Simulation summary

HSE06 + SOC gives La$_{2}$PdS$_{3}$ in #15 a S (undoped, highest-σ direction, 900 K) of -280 μV/K, an undoped Seebeck coefficient along the second-best conducting direction at 900 K of -840 μV/K and a S (undoped, third-best conducting axis, 900 K) of -486 μV/K.
HSE06 + SOC gives chalcopyrite P$_{2}$SnZn in #122 an intrinsic Seebeck coefficient at 900 K of -351 μV/K.
r2SCAN + SOC gives AsSe$_{3}$Te in #11 (remark: The undoped crystal's own electrons and holes change the coefficient by 10 μV/K or more up to 10²¹ per cm³ at 300 K, up to 10²¹ at 600 K and up to 10²¹ at 900 K, and the second set's often at heavier doping and lower temperature too. Those values, of which some even have their sign reversed, hang on the overlap, and on giving electrons and holes the same relaxation time. r2SCAN can close a real gap. HSE06 gives these bands no gap) a S (undoped, third-best conducting axis, 300 K) of 0 μV/K, a S (undoped, third-best conducting axis, 600 K) of -3 μV/K and a S (undoped, third-best conducting axis, 900 K) of 3 μV/K.
r2SCAN + SOC predicts that CdPSb in #5 (remark: The undoped crystal's own electrons and holes change the coefficient by 10 μV/K or more up to 10¹⁸ per cm³ at 600 K and up to 10¹⁹ at 900 K, and the second set's often at heavier doping and lower temperature too. Those values hang on the gap, and on giving electrons and holes the same relaxation time. r2SCAN usually makes a gap too narrow. HSE06 gives these bands a gap of 0.69 eV) has an intrinsic Seebeck coefficient at room temperature of 173 μV/K, an intrinsic Seebeck coefficient at 600 K of 59 μV/K and an intrinsic Seebeck coefficient at 900 K of 0 μV/K.
HSE06 + SOC gives Au$_{2}$GeSe$_{4}$Sr in #23 an intrinsic Seebeck coefficient at 600 K of -53 μV/K and an intrinsic Seebeck coefficient at 900 K of -28 μV/K.
r2SCAN + SOC predicts that SSe$_{2}$TeZn$_{4}$ in #121 has an intrinsic Seebeck coefficient along the a axis at 900 K of -708 μV/K and a Seebeck coefficient S$_{c}$ of the undoped material at 900 K of -679 μV/K.
DFT-HSE06 gives NdOSbZn in #129 an intrinsic Seebeck coefficient at 600 K of -83 μV/K and an intrinsic Seebeck coefficient at 900 K of 6 μV/K.
HSE06 + SOC predicts that Se$_{2}$SrTe in #6 has a S (undoped, highest-σ direction, 600 K) of -297 μV/K, a S (undoped, highest-σ direction, 900 K) of -255 μV/K, an undoped Seebeck coefficient along the second-best conducting direction at 600 K of -218 μV/K, an undoped Seebeck coefficient along the second-best conducting direction at 900 K of -222 μV/K, a S (undoped, third-best conducting axis, 600 K) of -201 μV/K and a S (undoped, third-best conducting axis, 900 K) of -67 μV/K.